First-principles data

| compound | method | remark | result |
|---|---|---|---|
| P63/mmc Ti(0001) on 4H SiC(0001)A, fit 3 | r2SCAN+rVV10 with HSE06 band edges | this method failed a lab check: a barrier's change between two metals on one substrate | Schottky barrier to the conduction band 1.06 eV; Schottky barrier to the valence band 2.08 eV |
| P63/mmc AuSn(10-10) deposited on R-3c AlF3(11-20) | r2SCAN+rVV10 with HSE06 band edges | this method failed a lab check: a barrier's change between two metals on one substrate | Schottky barrier to the conduction band 1.50 eV; Schottky barrier to the valence band 9.25 eV |
| Ru(0001) on a BaO(001) substrate | r2SCAN+rVV10 with HSE06 band edges | - | Schottky barrier to the conduction band 1.47 eV |
| Ga(010) on a Nb2O5(111) substrate | r2SCAN+rVV10 with HSE06 band edges | - | Schottky barrier to the conduction band 0.36 eV |
| I4/mmm Pt2Si(101) deposited on Pnma MoO3(100) | r2SCAN+rVV10 with HSE06 band edges | this method failed a lab check: a barrier's change between two metals on one substrate | Schottky barrier to the conduction band 0.27 eV; Schottky barrier to the valence band 2.93 eV |
| Pm-3m YMg(100) deposited on I-4 ZnGa2S4(100) | r2SCAN+rVV10 with HSE06 band edges | this method failed a lab check: a barrier's change between two metals on one substrate | Schottky barrier to the conduction band 1.17 eV; Schottky barrier to the valence band 2.40 eV |
| SrSi on top of Si(001), with segregated Bi | r2SCAN with HSE06 band edges | this method failed its lab check | Schottky barrier to the conduction band 0.42 eV; Schottky barrier to the valence band 0.69 eV |
| Cr(110) on SnO(001) (litharge structure) | r2SCAN+rVV10 with HSE06 band edges | - | Schottky barrier to the conduction band -0.15 eV |
| Fm-3m Ir(100) deposited on Pnma Sb2S3(100) | r2SCAN+rVV10 with HSE06 band edges | this method failed a lab check: a barrier's change between two metals on one substrate | Schottky barrier to the conduction band 0.979 eV; Schottky barrier to the valence band 0.806 eV |
| P63/mcm Sc5Si3(10-10) deposited on R-3m AgScO2(0001) | r2SCAN+rVV10 with HSE06 band edges | this method failed a lab check: a barrier's change between two metals on one substrate | Schottky barrier to the conduction band 1.08 eV; Schottky barrier to the valence band 2.44 eV |
| Fm-3m Al(111) deposited on P63/m Si3N4(0001) | r2SCAN+rVV10 with HSE06 band edges | this method failed a lab check: a barrier's change between two metals on one substrate | Schottky barrier to the conduction band 3.79 eV; Schottky barrier to the valence band 2.00 eV |
| Ru on top of H-terminated diamond(110) | r2SCAN with HSE06 band edges | this method failed its lab check | Schottky barrier to the conduction band 4.91 eV; Schottky barrier to the valence band 0.39 eV |
| Pm-3m YMg(100) deposited on Ia-3d Y3Al5O12(100) | r2SCAN+rVV10 with HSE06 band edges | this method failed a lab check: a barrier's change between two metals on one substrate | Schottky barrier to the conduction band 1.01 eV; Schottky barrier to the valence band 5.23 eV |
| R-3m PtCoO2(01-12) deposited on P42/mnm SnO2(100), fit 4 | r2SCAN+rVV10 with HSE06 band edges | this method failed a lab check: a barrier's change between two metals on one substrate | Schottky barrier to the conduction band -0.452 eV; Schottky barrier to the valence band 3.31 eV |
| HfRh3 on AlSb(001) | r2SCAN with HSE06 band edges | this method failed its lab check | Schottky barrier to the conduction band 1.04 eV; Schottky barrier to the valence band 0.53 eV |
| Hf5Si3 on top of Si(001), with segregated Au | r2SCAN with HSE06 band edges | this method failed its lab check | Schottky barrier to the conduction band 0.35 eV; Schottky barrier to the valence band 0.76 eV |